Calculated properties

r2SCAN meta-GGA run on Sr2MnOsO6 [I4/m] finished: maximum on-site magnetic moment = 3.13 μB, J_s = 0.00 T, abs(P(E_F)) = 0.0 %, energy change from FM to the most stable non-FM ordering = -155.7 meV per magnetic atom